DFT results

PBEsol+DMFT gives HfTi3C3Si (R3m) a Sommerfeld coefficient γ of 6.168 mJ/(mol K²).

PBEsol+DMFT predicts that Co2Si (P-62m) has a Sommerfeld coefficient γ of 20.154 mJ/(mol K²).

PBEsol+DMFT gives TiVNb2S8 (P-3m1) a Sommerfeld coefficient γ of 17.58 mJ/(mol K²).

PBEsol+DMFT predicts that NbCo6Ti5 (Cmmm, No. 65) has a Sommerfeld coefficient γ of 77.21 mJ/(mol K²).

PBEsol+DMFT predicts that VWCN (P3m1, No. 156) has a Sommerfeld coefficient γ of 1.780 mJ/(mol K²).

PBEsol+DMFT predicts that the TiAgIn(100) surface (C2/m, No. 12) (21.4 Å film) has a Sommerfeld coefficient γ of 14.067 mJ/(mol K²).

PBEsol+DMFT gives IrCo6Pt5 (Cmmm, No. 65) a Sommerfeld coefficient γ of 192.8 mJ/(mol K²).

PBEsol+DMFT gives Cr2CoB2 (P4/mbm) a Sommerfeld coefficient γ of 25.270 mJ/(mol K²).

PBEsol+DMFT gives Pt2NiAgCo8 (P2/m) (-2% uniaxial strain along [010]) a Sommerfeld coefficient γ of 260.2 mJ/(mol K²).

PBEsol+DMFT gives Ti2V4CN5 (P3m1, No. 156) a Sommerfeld coefficient γ of 23.32 mJ/(mol K²).

PBEsol+DMFT predicts that Sc3CoPt2 (P4/mmm, No. 123) has a Sommerfeld coefficient γ of 14.964 mJ/(mol K²).

PBEsol+DMFT gives Sc2Fe17 (R-3m) a Sommerfeld coefficient γ of 273.8 mJ/(mol K²).